Computed values

compound & symmetry & case & functional & remark & result \\
\hline
Mg(AlxRh1−x)2O4 (x = 0.25) & Fd-3m & substitutionally disordered alloy & DFT (r2SCAN) & - & enthalpy of formation -1.94 eV/atom \\
MgZnSe2 & Pmn21 & - & r²SCAN+rVV10 and r²SCAN & signs depend on the cell's orientation & piezoelectric matrix element e15 (stress-charge form) 0.11 C m⁻²; piezoelectric matrix element e24 (stress-charge form) 0.12 C m⁻²; piezoelectric matrix element e31 (stress-charge form) 0.13 C m⁻²; piezoelectric matrix element e32 (stress-charge form) 0.16 C m⁻²; piezoelectric matrix element e33 (stress-charge form) -0.30 C m⁻² \\
Y3Ag2Al7 & R-3m & - & DFT (r2SCAN) & without LO-TO splitting & top zone-centre optical mode 407 cm^-1 \\
ScU3O10 & P-1 & - & hybrid DFT (HSE06) & - & computed smallest direct gap 2.70 eV \\
monoclinic Mo4Ta2C3 & Cm & - & PET-OMat-S (machine-learned potential) & - & bulk modulus B 249 GPa \\
Sc4TiNbIn6 & I4/mmm & - & PET-OMat-S (machine-learned potential) & - & bulk modulus B 80 GPa \\
hexagonal Ag4Mg6Sr & P-6m2 & - & DFT (r2SCAN) & metallic, and in good metals electrons carry most of the heat & B/G 3.11; longitudinal elastic wave velocity (vl) 3.96 km/s; shear-wave speed cs 1.88 km/s; Debye-averaged speed of sound 2.11 km/s; Debye temperature θD 224 K; lower limit of lattice thermal conductivity 0.54 W m-1 K-1 \\
monoclinic Sc3K3Se2STe3 & Cm & uniaxial strain ε = -0.8% along [100] & DFT (PBEsol) & - & lowest Γ-point phonon frequency excluding acoustic modes (imaginary reported as negative) 80.30 cm^-1 \\
monoclinic Al4SiO8 & C2/m & neutral V_O center, under O-rich conditions, 4i site with fractional coordinates 0.44, 0, 0.07 & DFT (r2SCAN) & - & E_f (unrelaxed) 6.94 eV; net magnetic moment change Δμ 0.0 μB \\
junction between PbSnO3 and PbZrxHf1−xO3 (x = 0.25), pseudomorphic on PbZr0.25Hf0.75O3(001) & - & - & a dielectric-dependent hybrid + SOC & this method failed a lab check: barrier for electrons & conduction-band edge of PbZr0.25Hf0.75O3 above that of PbSnO3 0.837 eV \\
monoclinic NpNaN2 & C2/m & - & DFT (r2SCAN) & - & volume per atom 15.1 Å^3/atom \\
monoclinic YSe3O9 & Cc & - & r²SCAN shifted to the HSE06 gap & - & computed offset of the absorption onset above the band gap 0.20 eV; photon energy at which the direct absorption coefficient reaches 10 μm⁻¹ 2.20 eV; direct contribution to the absorption coefficient at 589 nm 0.00 per μm; ideal solar cell efficiency η (thickness L = 0.5 μm, direct absorption) 18.0 % \\
Na2MgZrTe4 & P2/m & - & DFT (r2SCAN) & - & lowest Γ-point phonon frequency excluding acoustic modes (imaginary reported as negative) 39.78 cm^-1 \\
monoclinic Sn4Ge4Se5Te3 & Pm & isolated sheet, thickness 1 layer & r²SCAN+rVV10 & doubtful: the cells may differ in a second way, such as a distortion that only some of them made, so their differences needn't come from the stated change & mh* (harmonic average over directions) 0.162 m_0 \\
tetragonal In2RhMgBa & P4/mmm & - & DFT (r2SCAN) & - & magnitude of CQ(In) 527 MHz; highest NQR transition frequency for In 87.1 MHz \\
Ba2YAg3Bi4 & P-4m2 & - & r²SCAN+rVV10 & - & unscreened Drude plasma energy 3.44 eV; minimum unscreened ħω_p over polarizations 1.14 eV; lowest plasmon excitation energy 10.82 eV; total solar absorptance of an opaque surface 53 %; visible transmittance T_vis at a film thickness of 10 nm 35 %; hyperbolic window width 0.45 eV \\